r²SCAN run on AgHfPd (P4/nmm) finished: lowest zone-center optical phonon frequency (negative if imaginary) = 74.52 1/cm
PBEsol run on Cs2AuAs (Cmcm), v_Cs^{0}, 32-atom simulation cell (remark: doubtful: the moment doesn't fit the electron count, so bands are partly filled on this k-mesh) finished: total spin magnetic moment of the cell = 0.582 μ_B, largest on-site spin moment = 0.050 μ_B
r²SCAN run on AgPuO4 (Cmmm) finished: minimum Pu–O interatomic distance = 1.82 angstrom, minimum Ag–O interatomic distance = 2.12 angstrom
HSE06+SOC run on CdZnTeSe (R3m), hole-type charge carriers finished: Seebeck coefficient (1e+18 cm⁻³ doping, 900 K) = 588 μV K⁻¹, Seebeck coefficient (1e+19 cm⁻³ doping, 900 K) = 392 μV K⁻¹, Seebeck coefficient (1e+20 cm⁻³ doping, 900 K) = 216 μV K⁻¹, Seebeck coefficient (1e+21 cm⁻³ doping, 900 K) = 83 μV K⁻¹
HSE06 run on Ca3Al2Ge3O12 (Ia-3d) finished: calculated smallest direct gap = 5.68 eV, calculated band gap with SOC = 5.68 eV [experiment: optical gap = 6.0 eV (garnet, approximate, absorption edge near 210 nm, diffuse reflectance)]
r²SCAN run on Ag3Ge5P6 (I-43m) finished: rms atomic displacement of silver per Cartesian direction at 0 K = 0.052 angstrom, rms atomic displacement of germanium per Cartesian direction at 0 K = 0.042 angstrom, rms atomic displacement of phosphorus per Cartesian direction at 0 K = 0.048 angstrom
r²SCAN run on MnNi5Se (P4/mmm) finished: average Bader charge of Mn = 0.72 e, average Bader charge of Ni = -0.04 e, average Bader charge of Se = -0.51 e
r²SCAN run on Rh6ZnAl5 (Cmmm) finished: minimum Rh–Al interatomic distance = 2.56 angstrom, minimum Rh–Zn interatomic distance = 2.59 angstrom
HSE06 run on NaDySe2 (R-3m), conduction electrons finished: Seebeck coefficient (1e+18 cm⁻³ doping, 900 K) = -665 μV K⁻¹, Seebeck coefficient (1e+19 cm⁻³ doping, 900 K) = -468 μV K⁻¹, Seebeck coefficient (1e+20 cm⁻³ doping, 900 K) = -273 μV K⁻¹, Seebeck coefficient (1e+21 cm⁻³ doping, 900 K) = -110 μV K⁻¹
r2SCAN+SOC run on SrCoSi2 (R-3m) finished: m_L(Co) with spins along the c direction = 0.016 μ_B
r²SCAN run on YZn/3C-SiC (110) interface finished: interfacial energy γ = 1.59 J/m^2
r2SCAN+rVV10 run on La8Sb5Se (I-4) finished: Fermi-level density of states = 1.10 per eV per atom